First-principles data

Compound; Symmetry; Functional; Result
monoclinic iridium tungsten telluride (IrWTe4); #8; r2SCAN+rVV10; magnetization M 0.00 Bohr magnetons per atom
orthorhombic intermetallic ZrCu7In5; #44; r²SCAN; "ε2 at 3 eV excluding the intraband (Drude) term 21; ε2 at 5 eV excluding the intraband (Drude) term 6.6"